Calculated properties

Formula	Space group	Functional	Average imaginary part of the interband relative permittivity (800–2500 nm)
Ca3In2Ga3	Cmcm	r²SCAN	28
Sc2RuAl	P4/mmm	r²SCAN	18